Calculations on TaS2H (R3m) with PET-OMAD-S+D3(BJ) (machine-learned potential) (remark: without LO-TO splitting) yield a highest zone-center phonon frequency of 1533 cm-1.